DFT results

Pt4B3 in C2/c, (001) surface, ending in half a plane of B over Pt / r2SCAN / outward displacement of the outermost B atoms relative to the slab centre: -0.64 Å
Y3Mg4Ag in P4/mmm / r2SCAN / bulk modulus B_0: 47 GPa